Calculated properties

According to DFT (r2SCAN), Ga3O3(AsO4) (space group R3m) has a vibrational entropy at 50 K of 12 J/(mol K), a vibrational entropy at 100 K of 50 J/(mol K), a vibrational entropy at 200 K of 131 J/(mol K), a vibrational entropy at 298 K of 202 J/(mol K), a vibrational entropy at 600 K of 361 J/(mol K) and a vibrational entropy at 1000 K of 492 J/(mol K).